Simulation summary

When Ta<sub>2</sub>NiS<sub>5</sub> [No. 63] is calculated with PBE+D3(BJ), the unit cell volume is 605.7 Å³ and the number of atoms in the cell is 32. We ran PBEsol on B2 LuMg [No. 221] and found that its volume of the unit cell (Z = 1) is 49.80 Å³. When SnSb<sub>2</sub>Br<sub>2</sub> [No. 166] is calculated with rev-vdW-DF2, the unit cell volume (hexagonal axes, Z = 3) is 516.3 Å³. We ran LDA on GaAlBSb<sub>3</sub> [No. 44] and found that its cell volume V (Z = 2) is 291.5 Å³. We ran r2SCAN on La<sub>4</sub>PtCu<sub>2</sub>Si<sub>3</sub>HCl [No. 160] and found that its volume of the conventional unit cell (hexagonal axes) is 765.4 Å³, its number of atoms in the cell is 36 and its volume per atom is 21.26 Å³. When Mg<sub>4</sub>Bi<sub>2</sub>O [No. 139] is calculated with LDA, the unit cell volume is 273.3 Å³ and the number of formula units Z is 2. When LuFe<sub>4</sub>P<sub>12</sub> [No. 204] is calculated with PET-OMat-S (machine-learned potential), the cell volume V is 468.2 Å³ and the number of formula units Z is 2. We ran HSE06 on CaGa<sub>3</sub>Al<sub>4</sub> [No. 123] and found that its conventional cell volume (8 atoms) is 158.6 Å³. When Ti<sub>6</sub>CN<sub>5</sub> [No. 12] is calculated with PBE, the unit-cell volume is 232.2 Å³ and the number of atoms in the cell is 24. When RbBa<sub>2</sub>P<sub>5</sub>O<sub>15</sub> [No. 7] is calculated with LAK, the unit cell volume is 693.7 Å³ and the number of atoms in the cell is 46. We ran r2SCAN on LaPuCd2As2O2 [P4mm] and found that its conventional cell volume is 162.6 Å³ and its number of formula units Z is 1. When Ba<sub>5</sub>Ga<sub>2</sub>Ge<sub>7</sub> [No. 12] is calculated with r2SCAN, the unit cell volume (Z = 4) is 1618 Å³.